rev-vdW-DF2 gives GeHfCSn in R3m a unit cell volume (hexagonal axes) of 250.5 Å³, a number of formula units Z of 3 and a volume per atom of 20.88 Å³.
r2SCAN meta-GGA predicts that Rb2LaReN4 in I-4 has a unit cell volume (Z = 2) of 343.5 Å³.
r2SCAN+rVV10 gives Pt2Bi3Te in P21 a unit cell volume (Z = 2) of 301.9 Å³.
SevenNet-0+D3(BJ) (machine-learned potential) predicts that InAlO3 in C2/m has a unit cell volume of 239.8 Å³ and a number of formula units Z of 4.
r2SCAN+D4 gives LiCd2Cl5 in P3m1 a unit cell volume (8 atoms) of 192.6 Å³.
HSEsol predicts that CuNOF4 in Cc has a unit cell volume (28 atoms) of 359.5 Å³.
SevenNet-0 (machine-learned potential) predicts that Rh3CuAl4 in P4/mmm has a unit cell volume of 107.7 Å³, a number of atoms in the cell of 8 and a volume per atom of 13.46 Å³.
r2SCAN+rVV10 predicts that NbPt3S8 in P-3m1 has a unit cell volume (12 atoms) of 235.4 Å³.
r2SCAN meta-GGA predicts that Cu3AsSe4 in P-43m has a unit cell volume of 171.6 Å³ and a number of formula units Z of 1.
GGA-PBEsol predicts that Ta6WMo in Fmmm has a unit cell volume (32 atoms) of 544.4 Å³ and a volume per atom of 17.01 Å³.
r2SCAN meta-GGA predicts that Ca3LaInO4 in I4mm has a unit cell volume (18 atoms) of 291.8 Å³.
HSE06 hybrid DFT gives BaPdHgIn in R3m a unit cell volume (hexagonal axes, 12 atoms) of 351.2 Å³.